Task: estimate the r2SCAN meta-GGA result for LaCu2AsN (Cmcm).
Answer: C11 228 GPa, C12 74.5 GPa, C13 103 GPa, C22 182 GPa, C23 69.8 GPa and C33 194 GPa

Q: What does HSE06 with spin–orbit coupling give for free carriers (electrons) in Sb4Se3 (R-3m)?
A: The maximum S²σ/τ at 300 K for abs(S) ≥ 100 μV/K is 15 ×10¹⁰ W/(m K² s).

Q: What does r2SCAN meta-GGA give for Zr2CrZn (P4/mmm)?
A: The m(Zr) is -0.31 μ_B and the m(Cr) is 2.59 μ_B.

Task: estimate the r2SCAN with spin–orbit coupling result for Rb2CuAsCl6 (Fm-3m).
Answer: spin splitting ΔE_VB 0.00 meV, linear-in-k valence-band spin-splitting parameter 0.00 eV Å, spin splitting of the conduction band 0.00 meV and spin-splitting strength α in the conduction band 0.00 eV Å